Simulation summary

BiSbO4 (I4_1/a); r2SCAN+rVV10; effective mass of electrons 0.73 m_e
SnO (Pmn21); r2SCAN+rVV10; 11 component of the elastic stiffness tensor in Voigt notation 113 GPa; 12 component of the elastic stiffness tensor in Voigt notation 2.5 GPa; 13 component of the elastic stiffness tensor in Voigt notation 16.7 GPa; 22 component of the elastic stiffness tensor in Voigt notation 34.1 GPa; 23 component of the elastic stiffness tensor in Voigt notation 12.1 GPa; 33 component of the elastic stiffness tensor in Voigt notation 18.3 GPa
Ga4Sb3As (I-42m); r2SCAN+rVV10; convex hull distance ΔE_hull 15 meV per atom; cohesive energy 3.20 eV per atom; mass density 5.56 g/cm3; ΔH_f (incl. SOC) -0.250 eV per atom
Tl2GeO3 (Cc); HSE06; calculated direct band gap 3.31 eV
Ba2Ca2Bi2O (I4/mmm); r2SCAN+rVV10; Ca–O nearest-neighbor distance 2.47 angstrom; Ba–O nearest-neighbor distance 2.92 angstrom; Ca–Bi nearest-neighbor distance 3.36 angstrom
Sr4PtAsO (I4mm); r2SCAN+rVV10; V_zz(As) -3.80 ×10²¹ V/m²; EFG asymmetry parameter η at the As site 0.00; unsigned quadrupole coupling constant (QCC) of As 28.6 MHz; highest pure quadrupole resonance frequency of arsenic 14.3 MHz; V_zz(O) 3.99 ×10²¹ V/m²; EFG asymmetry parameter η at the O site 0.00
AlAs(110)/AgInS2(110); r2SCAN+rVV10 with dielectric-dependent hybrid r2SCAN band edges (remark: not checked against measurements); valence band offset ΔE_v (positive if lower in AgInS2) 0.54 eV; conduction band offset ΔE_c (positive if lower in AgInS2) 1.02 eV
Zn4SSe3 (Cm), -1% biaxial strain in the (001) plane; B1WC; calculated minimum direct energy gap 2.391 eV
BaNi2Ge2 (I4/mmm); r2SCAN; average QTAIM charge of Ba 1.30 e; average QTAIM charge of Ni -0.26 e; average QTAIM charge of Ge -0.39 e
Ba2Pd2Al (Fdd2); r2SCAN; V_zz(Ba) -13.5 ×10²¹ V/m²; EFG asymmetry parameter η at the Ba site 0.65; unsigned quadrupole coupling constant (QCC) of Ba 77.1 MHz; highest pure quadrupole resonance frequency of barium 41.2 MHz; V_zz(Pd) -9.84 ×10²¹ V/m²; EFG asymmetry parameter η at the Pd site 0.76
C8N4S3 (P2_1/c); r2SCAN+rVV10; average QTAIM charge of C 0.42 e; average QTAIM charge of N -1.24 e; average QTAIM charge of S 0.54 e
CoNb3S6 (P6_322); r2SCAN; average linear thermal expansion coefficient at room temperature 9.3 10⁻⁶/K; average linear thermal expansion coefficient between 300 and 1000 K 10.1 10⁻⁶/K; α_L (full QHA, 300 K) 9.6 10⁻⁶/K; Gruneisen constant at room temperature 1.08; thermal pressure coefficient at room temperature 2.2 MPa/K; zero-point volume expansion 0.53 % of volume